DFT results

| Compound | Space group | Functional | Fermi-level density of states [per eV per atom] |
|---|---|---|---|
| plutonium beryllide (PuBe₁₃) | #226 | r²SCAN | 0.22 |
| CoNi₃Si₂ | #72 | r²SCAN | 0.49 |
| Cu₄AuZn | #191 | r²SCAN | 0.28 |
| Sr₅Si₆ | #65 | r²SCAN | 0.49 |